r2SCAN+rVV10 predicts that a NiSi₂(111) contact to 1L-α-In₂Se₃ (octahedral In down) (remark: the sheet didn't stay whole) has an energy per unit area to separate the interface into unrelaxed slabs of 0.669 J/m^2, an interlayer spacing at the contact of 2.514 Å, a contact work function of 4.757 eV and a vacuum level shift on adding the 2D layer of -0.714 eV.
DFT-r2SCAN gives CaTa2O6 [P4/mmm] (remark: doubtful) a m_e* of 0.42 m_e.
DFT-r2SCAN gives Sc5HfIr6 [Immm] a wavelength of the reflectance dip of 420 nm and a reflectivity at the bottom of the spectral dip of 31 %.
DFT-r2SCAN predicts that C₆CoCs₂KN₆ [P2₁/c, No. 14] has a compression modulus of 17 GPa.